Calculated properties

r²SCAN+SOC gives La3CuSiSe7 in P63 an electrical conductivity per relaxation time σ/τ of the undoped material at 900 K of 0.00015 ×10¹⁸ per Ω m s.
r²SCAN+SOC predicts that BiSb3S6 in P21/m (remark: The undoped crystal's own electrons and holes change the coefficient by 10 μV/K or more up to 10¹⁹ per cm³ at 900 K, and the second set's often at heavier doping and lower temperature too. Those values hang on the gap, and on giving electrons and holes the same relaxation time. r2SCAN usually makes a gap too narrow. HSE06 gives these bands a gap of 1.24 eV) has an electrical conductivity per relaxation time σ/τ of the undoped material at 600 K of 0.0012 ×10¹⁸ per Ω m s and an electrical conductivity per relaxation time σ/τ of the undoped material at 900 K of 0.032 ×10¹⁸ per Ω m s.